Calculated properties

| crystal | space group | functional | result |
|---|---|---|---|
| Pt₆In₈Si (platinum indium silicide) | R3̄ | DFT-r2SCAN | unit cell volume (hexagonal axes, Z = 3) 877.9 Å³ |
| alpha-germanium(II) telluride | R3m | r²SCAN+rVV10 | volume of the conventional unit cell (hexagonal axes, Z = 3) 163.4 Å³ |
| Tl₄SnSe₃ (thallium tin selenide) | I4/mcm | DFT-PBE | cell volume V 939.2 Å³; number of formula units Z 4; volume per atom 29.35 Å³ |
| Zr₂TaSe₄Te₂ | C2/m | r²SCAN+D3(BJ) | cell volume (18 atoms) 475.0 Å³ |
| rock-salt ScN | Fm-3m | rev-vdW-DF2 | cell volume 90.87 Å³; number of formula units Z 4; volume per atom 11.36 Å³ |
| diniobium pentoxide (Nb₂O₅) | P2/m | DFT-r2SCAN | conventional cell volume (7 atoms) 96.67 Å³ |
| TeO2 | Fdd2 | DFT-HSE06 | cell volume 388.4 Å³; number of atoms in the cell 24; volume per atom 16.19 Å³ |
| In₃UPu₂Te₆ (indium uranium plutonium telluride) | C2/m | r²SCAN+rVV10 | unit cell volume 833.3 Å³; number of atoms in the cell 24 |
| HfCo₂Si₂ (hafnium cobalt silicide) | I4/mmm | DFT-r2SCAN | conventional cell volume (Z = 2) 130.7 Å³ |
| Sc₂CSe | P6₃/mmc | PET-OMAD-S (machine-learned potential) | volume of the conventional unit cell 126.9 Å³; number of atoms in the cell 8 |
| LaTi2Al20 | Fd-3m | revPBE+D3 | unit cell volume 3019 Å³; number of atoms in the cell 184 |
| Sr3ZnAl4 | P63mc | DFT-r2SCAN | unit cell volume (16 atoms) 416.8 Å³; volume per atom 26.05 Å³ |
| AlTe | R3m | r²SCAN+D4 | unit-cell volume (hexagonal axes, Z = 6) 379.0 Å³ |
| Ba4P3 | Pbam | r²SCAN+rVV10 | volume of the conventional unit cell (56 atoms) 1874 Å³ |
| LaIrAgGe2 | P4/nmm | DFT-r2SCAN | volume of the conventional unit cell 200.2 Å³; number of atoms in the cell 10 |
| calcium metavanadate (CaV₂O₆) | C2/m | PET-MAD-S 1.6 (machine-learned potential) | unit cell volume (18 atoms) 260.3 Å³; volume per atom 14.46 Å³ |